First-principles data

tetragonal AgCuHgSiS4 (space group I-4), Eu at the Hg position (EuHg)
functional: r2SCAN with HSE06 band edges
unpaired electrons (charge +1): 6
unpaired electrons (charge 0): 7

Cr3Si (space group Fm-3m), +1.6% uniaxial strain along [001]
functional: r2SCAN-L
remark: doubtful
density of states within about 0.2 eV of the Fermi level: 0.503 states/eV per atom
mean Fermi velocity: 2.736 10⁵ m/s
spin polarisation near the Fermi level: -85.06 %
largest spin moment on one atom: 1.648 μB
energy relative to the unstrained cell: 1.446 meV/atom
uniaxial stress, positive in tension: 3.248 GPa

Er2GeCl2 (space group P-3m1)
functional: r2SCAN+rVV10
volume: 25.3 Å³ per atom

orthorhombic ordered Ba2Sb0.5As0.5 (space group Cmcm)
functional: DFT (PBEsol)
volume: 38.4 Å³ per atom

Sr2AuZnN (space group P21/m)
functional: DFT (r2SCAN)
calculated band gap with spin-orbit coupling: 0.00 eV

Cs2MoBrCl6 (space group P-1)
functional: r2SCAN+U+rVV10
energy above hull: 117 meV/atom
density: 3.44 g/cm³

La2Zr2O5Se2 (space group I4/mmm), holes
functional: HSE06 + SOC
Seebeck coefficient at 300 K (doping 1e+18 per cm³): 462 μV/K
Seebeck coefficient at 300 K (doping 1e+19 per cm³): 264 μV/K
Seebeck coefficient at 300 K (doping 1e+20 per cm³): 78 μV/K
Seebeck coefficient at 300 K (doping 1e+21 per cm³): 27 μV/K

monoclinic Rb2Cu2PuS4 (space group C2/m)
functional: r2SCAN shifted to the HSE06 gap
calculated onset above band gap: 0.22 eV
onset of direct absorption at 10 per μm: 1.32 eV
efficiency of an ideal solar cell 0.5 μm thick by direct absorption: 26.5 %